We ran r2SCAN+U on Al2CrO5 (C2/c) and found that its stiffness coefficient c46 is 18.0 GPa.
When SrLaAgSeS2 (Cmcm) is calculated with r2SCAN+rVV10 (remark: elastically unstable), the stiffness coefficient c44 is -14.6 GPa, the stiffness coefficient c55 is 26.5 GPa and the stiffness coefficient c66 is 33.6 GPa.
When double perovskite TbKCs2Cl6 is calculated with r2SCAN+rVV10, the stiffness coefficient c11 is 52.4 GPa, the stiffness coefficient c12 is 5.4 GPa and the stiffness coefficient c44 is 4.5 GPa.
We ran DFT-r2SCAN on Cu2AlSnSe4 (copper aluminum tin selenide) (I-42m) and found that its stiffness coefficient c11 is 80.1 GPa, its stiffness coefficient c12 is 52.8 GPa, its stiffness coefficient c13 is 51.7 GPa, its stiffness coefficient c33 is 72.0 GPa and its stiffness coefficient c44 is 22.7 GPa.
We ran r2SCAN+rVV10 on C6H3FeN2O5 (C2/c) and found that its stiffness coefficient c44 is 19.1 GPa, its stiffness coefficient c55 is 30.4 GPa, its stiffness coefficient c66 is 25.9 GPa, its stiffness coefficient c15 is 22.1 GPa, its stiffness coefficient c25 is -1.8 GPa and its stiffness coefficient c35 is 29.1 GPa.
When La3Cu4Au2 (C2/m) is calculated with DFT-r2SCAN, the stiffness coefficient c44 is 18.7 GPa, the stiffness coefficient c55 is 24.2 GPa, the stiffness coefficient c66 is 18.2 GPa, the stiffness coefficient c15 is -8.3 GPa, the stiffness coefficient c25 is -18.1 GPa and the stiffness coefficient c35 is -8.5 GPa.
When CaAg2ZnIn (Imm2) is calculated with DFT-r2SCAN, the stiffness coefficient c44 is 21.0 GPa, the stiffness coefficient c55 is 25.2 GPa and the stiffness coefficient c66 is 24.3 GPa.
We ran r2SCAN+rVV10 on InGa2Te3 (C2/m) and found that its stiffness coefficient c46 is 8.8 GPa.
We ran DFT-r2SCAN on Na3Ca2BiO6 (Fddd) and found that its stiffness coefficient c44 is 57.6 GPa, its stiffness coefficient c55 is 49.0 GPa and its stiffness coefficient c66 is 60.0 GPa.
We ran r2SCAN+rVV10 on Al2Te5 (C2/m) and found that its stiffness coefficient c44 is 20.1 GPa, its stiffness coefficient c55 is 11.6 GPa, its stiffness coefficient c66 is 10.8 GPa, its stiffness coefficient c15 is 0.4 GPa, its stiffness coefficient c25 is -3.1 GPa and its stiffness coefficient c35 is 5.4 GPa.
When Cs2Zn3SnAs4 (cesium zinc tin arsenide) (C222) is calculated with r2SCAN+rVV10, the stiffness coefficient c11 is 71.5 GPa, the stiffness coefficient c12 is 16.8 GPa, the stiffness coefficient c13 is 31.9 GPa, the stiffness coefficient c22 is 44.5 GPa, the stiffness coefficient c23 is 16.7 GPa and the stiffness coefficient c33 is 71.5 GPa.
We ran DFT-r2SCAN on Sc5ZrN4 (scandium zirconium nitride) (C2/m) and found that its stiffness coefficient c44 is 83.7 GPa, its stiffness coefficient c55 is 104 GPa, its stiffness coefficient c66 is 121 GPa, its stiffness coefficient c15 is -12.2 GPa, its stiffness coefficient c25 is -0.2 GPa and its stiffness coefficient c35 is 2.5 GPa.